With r2SCAN meta-GGA, we obtain for TiMnGe (P-62m) a Ti-site Vzz of -1.37 ×10²¹ V/m², a titanium electric field gradient (EFG) asymmetry parameter of 0.97, a magnitude of the Ti quadrupole coupling constant of 8.21 MHz, a highest nuclear quadrupole resonance frequency of titanium of 1.58 MHz, a Mn-site Vzz of 1.21 ×10²¹ V/m² and a manganese electric field gradient (EFG) asymmetry parameter of 0.34.

With r2SCAN+rVV10, we obtain for tetragonal CLa5Te4 (I4, no. 79) a volume per atom of 31 Å³/atom.

Calculations on Mg6Ga5Bi (Cmmm) with r2SCAN meta-GGA yield a Bi 6p orbital occupancy per atom of 3.9 and a centre of gravity of the occupied Bi 6p states with respect to the Fermi energy of -3.32 eV.

Calculations on ZrWMn (Imma) with r2SCAN meta-GGA yield an absolute value of the spin moment μS at the Zr site (SOC included) of 0.17 μ_B and an absolute value of the spin moment μS at the Mn site (SOC included) of 2.47 μ_B.

Calculations on monoclinic cerium nickel antimonide (CeNiSb2) (P21/m, no. 11) with r2SCAN meta-GGA yield a theoretical band-gap energy of 0.0 eV.

Calculations on BaSnO3(110) [Pm-3m] on top of SrZrO3(110) [Pm-3m], fit 2 with r2SCAN+rVV10 yield a work of separation (WoS) of 3.15 J m⁻², a shortest nearest-neighbor distance across the interface of 2.06 Å and an interface dipole (ID) of 0.160 eV.

Calculations on Y2C electride (R-3m) (at 600 K) with r2SCAN+rVV10 yield a size of cubic forces relative to harmonic forces in per cent for classical thermal motion of 23, a percent 4-phonon contribution to τ⁻¹ of heat-carrying phonons of 8 and a percent of lattice heat conduction due to interband phonon tunneling of 1.

Calculations on orthorhombic potassium gold phosphide (K2AuP) (Cmcm, no. 63) with PET-OMAD-S (machine-learned potential) yield a lowest optical phonon frequency at Γ (imaginary shown as negative) of 44.84 1/cm.

Calculations on monoclinic tungsten molybdenum oxide (W56Mo8O) (Cm, no. 8) (without spin polarization) with r2SCAN meta-GGA yield an E_form of 0.0 eV atom⁻¹.

With r2SCAN meta-GGA, we obtain for Mg5CuAg4 (P4/mmm) a Cu 3d orbital occupancy per atom of 9.9, a centre of gravity of the occupied Cu 3d states with respect to the Fermi energy of -3.06 eV, an Ag 4d orbital occupancy per atom of 9.9 and a centre of gravity of the occupied Ag 4d states with respect to the Fermi energy of -5.41 eV.

Calculations on cubic barium vanadium hydride (Ba2VH6) (Fm-3m, no. 225) with r2SCAN meta-GGA yield a mean-field estimate of the ordering temperature of 23 K, a Weiss temperature θW of -70 K, a total magnon bandwidth W_mag of 8.1 meV and a largest spin-wave velocity of 5.0 km/s.

With r2SCANh, we obtain for monoclinic calcium oxide (CaO2) (C2/c, no. 15) a theoretical min. direct gap of 4.686 eV.